First-principles data

Formula & Symmetry & Functional & Result \\
\hline
rock-salt LaN & Fm-3m & MS2 & unit cell volume 146.7 Å³; number of atoms in the cell 8 \\
Ca$_2$CdZn$_2$O$_5$ & R3m, #160 & MACE-MPA-0 (machine-learned potential) & unit cell volume (hexagonal axes, Z = 3) 467.6 Å³; volume per atom 15.59 Å³ \\
ZnNiF$_6$ & R$\bar{3}$, #148 & r2SCAN+U & unit cell volume (hexagonal axes) 265.2 Å³; number of atoms in the cell 24 \\
PtSi & Pm-3m & LAK & unit cell volume 29.10 Å³; number of formula units Z 1 \\
NiAs-type beryllium selenide & - & PBEsol+D3 & unit cell volume (Z = 2) 56.89 Å³ \\
Pb$_{16}$ThTi$_7$O$_{32}$ & Cm, #8 & r2SCANh & unit cell volume (112 atoms) 2023 Å³ \\
hcp magnesium & P6$_3$/mmc, #194 & CHGNet 0.3.0 (machine-learned potential) & unit cell volume (2 atoms) 45.69 Å³ \\
PtTeSe & Pmn2$_1$, #31 & GGA-PBEsol & unit cell volume 136.7 Å³; number of formula units Z 2 \\
NaCl-type magnesium selenide & - & PBE+D3 & unit cell volume (8 atoms) 167.4 Å³ \\
Fe4Co3PtNi2 & P4mm & r²SCAN & unit cell volume (10 atoms) 117.7 Å³; volume per atom 11.77 Å³ \\
Gd3Rh2Ag & P4/mmm & r²SCAN & unit cell volume 130.7 Å³; number of atoms in the cell 6 \\
SbGe$_2$ & P2, #3 & GGA-PBEsol & unit cell volume 259.1 Å³; number of formula units Z 4 \\